Computed values

compound; space group; theory; result
Nb5Fe; P4/mmm; DFT-r2SCAN; "unit cell volume (6 atoms) 101.7 Å³; volume per atom 16.95 Å³"
CoAuSi2; Pmn21; DFT-PBE; unit cell volume (Z = 2) 114.4 Å³
ZrNi6Si4; P-6m2; PET-OMat-S (machine-learned potential); unit cell volume (11 atoms) 135.1 Å³
W6Ge; C2/m; DFT-r2SCAN; "unit cell volume 464.8 Å³; number of atoms in the cell 28; volume per atom 16.60 Å³"
CuGaW2O8; C2/c; DFT-PBEsol; unit cell volume (48 atoms) 511.2 Å³
Mo3Ru2Cu3; R32; DFT-PBEsol; "unit cell volume (hexagonal axes) 326.8 Å³; number of formula units Z 3"
Li2IrIn; F-43m; DFT-PBEsol; "unit cell volume 242.8 Å³; number of formula units Z 4"
RhNi2Zn3; P4/mmm; r2SCAN+rVV10; "unit cell volume 72.08 Å³; number of formula units Z 1; volume per atom 12.01 Å³"
CaCrTeO6; C2; r2SCAN+U+rVV10; "unit cell volume 222.8 Å³; number of atoms in the cell 18"
C40 TaSi2; -; MACE-MPA-0 (a learned potential that was trained on PBE), at its own relaxed structure and not DFT's; "unit cell volume 130.1 Å³; number of atoms in the cell 9"
Mg2SnBr6; C2/m; PET-MAD-S 1.6+D3(BJ) (machine-learned potential); "unit cell volume 526.9 Å³; number of atoms in the cell 18; volume per atom 29.27 Å³"
SrMgAl3; I-4m2; DFT-PBEsol; "unit cell volume (10 atoms) 230.7 Å³; volume per atom 23.07 Å³"